DFT results

Compound  Symmetry  Theory  Heat of formation [eV atom⁻¹]
Ca3Mg2Al4Si4As2  C2/m  r²SCAN  -0.6